Simulation summary

tetragonal Ti$_2$PtAl (space group I4/mmm, #139) / PBEsol / lowest optical phonon at the zone centre (negative if imaginary): 137.4 cm⁻¹
tetragonal TiPtCoAl (space group P4mm, #99) / PET-OMat-S (machine-learned potential) / lowest optical phonon at the zone centre (negative if imaginary): 115.1 cm⁻¹
rhombohedral LaAlO$_3$ (space group R-3c, #167), under 3 GPa pressure / PBEsol (remark: doubtful: the differences between the cells may be largely numerical noise or rounding) / lowest optical phonon at the zone centre (negative if imaginary): 26.95 cm⁻¹
hcp Y (space group P6$_3$/mmc, #194), +1.5% strain applied along the [11-20] axis / LDA / lowest optical phonon at the zone centre (negative if imaginary): 87.43 cm⁻¹
tetragonal NaZnAs (space group P4/nmm, #129), (001) in-plane biaxial strain of -2.25% / PBEsol / lowest optical phonon at the zone centre (negative if imaginary): 71.08 cm⁻¹ / mean lattice thermal conductivity at 300 K: 2.970 W/(m K) / lattice thermal conductivity across the c axis at 300 K: 3.615 W/(m K) / lattice thermal conductivity along the c axis at 300 K: 1.681 W/(m K) / mean lattice thermal conductivity at 300 K with a single isotope of each element: 2.985 W/(m K)
tetragonal InAlSb$_2$ (space group P-4m2, #115) / PBEsol / lowest optical phonon at the zone centre (negative if imaginary): 47.75 cm⁻¹ / mean lattice thermal conductivity at 300 K: 13.29 W/(m K) / lattice thermal conductivity across the c axis at 300 K: 14.35 W/(m K) / lattice thermal conductivity along the c axis at 300 K: 11.15 W/(m K) / mean lattice thermal conductivity at 300 K with a single isotope of each element: 13.37 W/(m K)
2H-CuGaO$_2$, (0001) in-plane biaxial strain of +0.8% / MACE-MPA-0+D3(BJ) (machine-learned potential) / lowest optical phonon at the zone centre (negative if imaginary): 45.83 cm⁻¹
tetragonal NbTi$_3$N$_4$ (space group P4/mmm, #123) / PBEsol / lowest optical phonon at the zone centre (negative if imaginary): 152.4 cm⁻¹
trigonal Ce$_2$TiO$_6$ (space group P-3m1, #164) / BLYP+U / lowest optical phonon at the zone centre (negative if imaginary): -205.6 cm⁻¹
tetragonal LaRhGa$_3$ (space group I4mm, #107) / PET-OMat-S (machine-learned potential) / lowest optical phonon at the zone centre (negative if imaginary): 53.55 cm⁻¹
fluorite-type NbH2 (space group Fm-3m) / PBEsol / lowest optical phonon at the zone centre (negative if imaginary): 1120 cm⁻¹ / electron-phonon coupling constant λ: 0.396 / electrons' mean free path at 300 K: 7.556 nm
tetragonal CaCuS$_2$ (space group P4/mmm, #123) / SevenNet-l3i5 (machine-learned potential) / lowest optical phonon at the zone centre (negative if imaginary): 36.88 cm⁻¹